First-principles data

r2SCAN gives ScPdAgAl (space group F$\bar{4}$3m) a formation energy relative to the convex hull of 49 meV/atom, a crystal binding energy relative to isolated atoms of 4.27 eV atom⁻¹, a DOS at E$_{F}$ of 0.50 per eV per atom, a band value of the electronic specific heat coefficient of 4.68 mJ/(mol K²) and a crystallographic density D$_{x}$ of 7.09 g/cm^3.
r2SCAN predicts that SrAlGeF (space group P4/nmm) has a heat capacity C$_{v}$ at 50 K of 22.8 J/(mol K), a heat capacity C$_{v}$ at 100 K of 55.2 J/(mol K), a heat capacity C$_{v}$ at 200 K of 83.2 J/(mol K), a heat capacity C$_{v}$ at 298 K of 91.6 J/(mol K), a heat capacity C$_{v}$ at 600 K of 97.6 J/(mol K) and a heat capacity C$_{v}$ at 1000 K of 98.8 J/(mol K).
r2SCAN predicts that Ti$_{11}$Co$_{4}$Pt$_{9}$ (space group P2/m) has a formation energy relative to the convex hull of 18 meV/atom, a crystal binding energy relative to isolated atoms of 5.87 eV atom⁻¹, a DOS at E$_{F}$ of 0.59 per eV per atom, a band value of the electronic specific heat coefficient of 33.6 mJ/(mol K²), a crystallographic density D$_{x}$ of 11.99 g/cm^3 and a SOC-corrected formation energy of -0.799 eV atom⁻¹.
r2SCAN predicts that Ni2LaSrP2 (space group P-3m1, No. 164) has a formation energy relative to the convex hull of 16 meV/atom, a crystal binding energy relative to isolated atoms of 4.76 eV atom⁻¹, a DOS at E$_{F}$ of 0.33 per eV per atom, a band value of the electronic specific heat coefficient of 4.68 mJ/(mol K²) and a crystallographic density D$_{x}$ of 5.76 g/cm^3.
r2SCAN gives Nb$_{6}$VZn (space group I4/mmm) a formation energy relative to the convex hull of 101 meV/atom, a crystal binding energy relative to isolated atoms of 5.55 eV atom⁻¹, a DOS at E$_{F}$ of 1.03 per eV per atom, a band value of the electronic specific heat coefficient of 19.36 mJ/(mol K²) and a crystallographic density D$_{x}$ of 8.15 g/cm^3.
PET-OMAD-S (machine-learned potential) gives MoPt (space group P4/mmm) a lowest q = 0 optical phonon frequency ν$_{opt}$ (minus sign if imaginary) of 134.9 cm-1, a mean coefficient of linear thermal expansion at room temperature of 8.009 ×10⁻⁶ K⁻¹, a CTE perpendicular to c at room temperature of 12.02 ×10⁻⁶ K⁻¹, a linear thermal expansion coefficient parallel to the c axis at room temperature of -0.007 ×10⁻⁶ K⁻¹, a Grüneisen coefficient at a temperature of 300 K of 2.564 and a Cp (300 K) of 48.52 J/(mol K).
r2SCAN gives Mg2Rh4GaGe (space group P4/mmm) a formation energy relative to the convex hull of 0.0 meV/atom, a crystal binding energy relative to isolated atoms of 4.70 eV atom⁻¹, a DOS at E$_{F}$ of 0.19 per eV per atom, a band value of the electronic specific heat coefficient of 3.68 mJ/(mol K²) and a crystallographic density D$_{x}$ of 9.04 g/cm^3.
r2SCAN+U predicts that SrFeSbO$_{5}$ (space group C2/c) has a heat capacity C$_{v}$ at 50 K of 24.8 J/(mol K), a heat capacity C$_{v}$ at 100 K of 64.8 J/(mol K), a heat capacity C$_{v}$ at 200 K of 122.4 J/(mol K), a heat capacity C$_{v}$ at 298 K of 152.8 J/(mol K), a heat capacity C$_{v}$ at 600 K of 184.8 J/(mol K) and a heat capacity C$_{v}$ at 1000 K of 193.6 J/(mol K).